With r2SCAN, we obtain for Sr2VN3 (space group Cmcm) a K/G of 2.15, a longitudinal wave velocity of 5.91 km s⁻¹, a shear-wave speed cs of 3.17 km s⁻¹, an average sound velocity of 3.54 km s⁻¹, a Debye temperature of 411 K and a minimum lattice thermal conductivity of 1.0 W/m·K.

With r2SCAN+rVV10, we obtain for C₁₇H₁₅BrO (space group C2, monoclinic) a K/G of 2.30, a longitudinal wave velocity of 3.41 km s⁻¹, a shear-wave speed cs of 1.79 km s⁻¹, an average sound velocity of 2.00 km s⁻¹, a Debye temperature of 279 K and a minimum lattice thermal conductivity of 0.85 W/m·K.

Calculations on FeRh4ZnGa2 (space group P4/mmm) with r2SCAN (remark: metallic, and in good metals electrons carry most of the heat) yield a K/G of 2.15, a longitudinal wave velocity of 5.76 km s⁻¹, a shear-wave speed cs of 3.09 km s⁻¹, an average sound velocity of 3.45 km s⁻¹, a Debye temperature of 432 K and a minimum lattice thermal conductivity of 1.2 W/m·K.

Calculations on BaSrSn₄ (space group P2/m, monoclinic) with r2SCAN (remark: metallic, and in good metals electrons carry most of the heat) yield a K/G of 1.73, a longitudinal wave velocity of 3.45 km s⁻¹, a shear-wave speed cs of 1.97 km s⁻¹, an average sound velocity of 2.19 km s⁻¹, a Debye temperature of 200 K and a minimum lattice thermal conductivity of 0.39 W/m·K.

With r2SCAN, we obtain for YMg₂Cu₄ (space group I4/mmm, tetragonal) (remark: metallic, and in good metals electrons carry most of the heat) a K/G of 3.05, a longitudinal wave velocity of 4.57 km s⁻¹, a shear-wave speed cs of 2.18 km s⁻¹, an average sound velocity of 2.45 km s⁻¹, a Debye temperature of 288 K and a minimum lattice thermal conductivity of 0.77 W/m·K.

With r2SCAN, we obtain for Sr₂PtSi₂ (space group C2/m, monoclinic) (remark: metallic, and in good metals electrons carry most of the heat) a K/G of 2.19, a longitudinal wave velocity of 3.99 km s⁻¹, a shear-wave speed cs of 2.13 km s⁻¹, an average sound velocity of 2.37 km s⁻¹, a Debye temperature of 244 K and a minimum lattice thermal conductivity of 0.54 W/m·K.

Calculations on Mn₂Co₃Al (space group Cmmm, orthorhombic) with r2SCAN (remark: metallic, and in good metals electrons carry most of the heat) yield a K/G of 1.58, a longitudinal wave velocity of 6.90 km s⁻¹, a shear-wave speed cs of 4.04 km s⁻¹, an average sound velocity of 4.48 km s⁻¹, a Debye temperature of 593 K and a minimum lattice thermal conductivity of 1.6 W/m·K.

With r2SCAN, we obtain for CaTeO₄ (space group P2/c, monoclinic) a K/G of 2.10, a longitudinal wave velocity of 6.05 km s⁻¹, a shear-wave speed cs of 3.26 km s⁻¹, an average sound velocity of 3.64 km s⁻¹, a Debye temperature of 460 K and a minimum lattice thermal conductivity of 1.3 W/m·K.

Calculations on MnV4O12 (space group P1) with r2SCAN+U yield a K/G of 2.03, a longitudinal wave velocity of 6.03 km s⁻¹, a shear-wave speed cs of 3.29 km s⁻¹, an average sound velocity of 3.67 km s⁻¹, a Debye temperature of 494 K and a minimum lattice thermal conductivity of 1.4 W/m·K.

With r2SCAN, we obtain for Mg₇InSn₂ (space group I4/mmm, tetragonal) (remark: metallic, and in good metals electrons carry most of the heat) a K/G of 2.05, a longitudinal wave velocity of 4.55 km s⁻¹, a shear-wave speed cs of 2.48 km s⁻¹, an average sound velocity of 2.76 km s⁻¹, a Debye temperature of 284 K and a minimum lattice thermal conductivity of 0.63 W/m·K.

With r2SCAN, we obtain for Zr₂CuAl₄ (space group Cmcm, orthorhombic) (remark: metallic, and in good metals electrons carry most of the heat) a K/G of 1.76, a longitudinal wave velocity of 6.55 km s⁻¹, a shear-wave speed cs of 3.72 km s⁻¹, an average sound velocity of 4.14 km s⁻¹, a Debye temperature of 478 K and a minimum lattice thermal conductivity of 1.2 W/m·K.

With r2SCAN, we obtain for Y₃VB₇ (space group Cmcm, orthorhombic) (remark: metallic, and in good metals electrons carry most of the heat) a K/G of 1.12, a longitudinal wave velocity of 8.48 km s⁻¹, a shear-wave speed cs of 5.41 km s⁻¹, an average sound velocity of 5.95 km s⁻¹, a Debye temperature of 779 K and a minimum lattice thermal conductivity of 2.1 W/m·K.

Calculations on SmZnTl (space group P6₃/mmc, hexagonal) with r2SCAN (remark: metallic, and in good metals electrons carry most of the heat) yield a K/G of 1.42, a longitudinal wave velocity of 3.69 km s⁻¹, a shear-wave speed cs of 2.22 km s⁻¹, an average sound velocity of 2.46 km s⁻¹, a Debye temperature of 254 K and a minimum lattice thermal conductivity of 0.55 W/m·K.

With r2SCAN, we obtain for Nb₂AlSb₃ (space group P-4m2, tetragonal) (remark: metallic, and in good metals electrons carry most of the heat) a K/G of 1.44, a longitudinal wave velocity of 5.49 km s⁻¹, a shear-wave speed cs of 3.30 km s⁻¹, an average sound velocity of 3.65 km s⁻¹, a Debye temperature of 397 K and a minimum lattice thermal conductivity of 0.90 W/m·K.

With r2SCAN, we obtain for Hf₂FeNiBi₂ (space group I-42d, tetragonal) a K/G of 1.89, a longitudinal wave velocity of 4.22 km s⁻¹, a shear-wave speed cs of 2.35 km s⁻¹, an average sound velocity of 2.61 km s⁻¹, a Debye temperature of 288 K and a minimum lattice thermal conductivity of 0.68 W/m·K.

With r2SCAN, we obtain for Ca2RuH6 (space group Fm-3m) a K/G of 1.36, a longitudinal wave velocity of 6.01 km s⁻¹, a shear-wave speed cs of 3.66 km s⁻¹, an average sound velocity of 4.04 km s⁻¹, a Debye temperature of 553 K and a minimum lattice thermal conductivity of 1.6 W/m·K.